{"formula": "Ti3Sn", "sg": "Pm-3m, #221", "case": "(001) in-plane biaxial strain of -0.8%", "xc": "BEEF-vdW", "wavenumber of the lowest-lying optical phonon at the Brillouin zone centre (negative if imaginary) [cm^-1]": 150.5}
{"formula": "Rh3Hg2Sb", "sg": "P-3m1", "xc": "HSE06 hybrid DFT", "wavenumber of the lowest-lying optical phonon at the Brillouin zone centre (negative if imaginary) [cm^-1]": 18.40}
{"formula": "La3Au2", "sg": "R-3c", "xc": "PET-OMAD-S (machine-learned potential)", "wavenumber of the lowest-lying optical phonon at the Brillouin zone centre (negative if imaginary) [cm^-1]": 30.15}
{"formula": "ZrRuNiZn", "sg": "F-43m", "xc": "DFT (PBEsol)", "wavenumber of the lowest-lying optical phonon at the Brillouin zone centre (negative if imaginary) [cm^-1]": 176.1, "electron-phonon coupling constant λ": 0.136, "electron mean free path at 300 K [nm]": 14.28}
{"formula": "Pt3CuAl2", "sg": "P3m1, #156", "case": "(0001) in-plane biaxial strain of +2.4%", "xc": "PET-MAD-S 1.6 (machine-learned potential)", "wavenumber of the lowest-lying optical phonon at the Brillouin zone centre (negative if imaginary) [cm^-1]": 44.73}
{"formula": "CaYC4", "sg": "Cmmm, #65", "xc": "r2SCAN meta-GGA", "wavenumber of the lowest-lying optical phonon at the Brillouin zone centre (negative if imaginary) [cm^-1]": 100.3}
{"formula": "ScPdNi4", "sg": "F-43m, #216", "case": "+3% [110] uniaxial strain", "xc": "SevenNet-0 (machine-learned potential)", "wavenumber of the lowest-lying optical phonon at the Brillouin zone centre (negative if imaginary) [cm^-1]": 78.75}
{"formula": "RuCoNi", "sg": "Pmm2", "xc": "MACE-MPA-0 (machine-learned potential)", "wavenumber of the lowest-lying optical phonon at the Brillouin zone centre (negative if imaginary) [cm^-1]": 94.72}
{"formula": "Sr3VO4", "sg": "P2/c, #13", "xc": "HSE06 hybrid DFT", "wavenumber of the lowest-lying optical phonon at the Brillouin zone centre (negative if imaginary) [cm^-1]": 95.20}
{"formula": "Nb2ZrTaW4Si4", "sg": "Amm2, #38", "xc": "DFT (PBEsol)", "wavenumber of the lowest-lying optical phonon at the Brillouin zone centre (negative if imaginary) [cm^-1]": 83.54}
{"formula": "V4C", "sg": "I4_1/amd, #141", "xc": "DFT (PBEsol)", "wavenumber of the lowest-lying optical phonon at the Brillouin zone centre (negative if imaginary) [cm^-1]": 77.71}
{"formula": "SrHg2Sn2", "sg": "I4/mmm", "xc": "rev-vdW-DF2", "wavenumber of the lowest-lying optical phonon at the Brillouin zone centre (negative if imaginary) [cm^-1]": -26.31}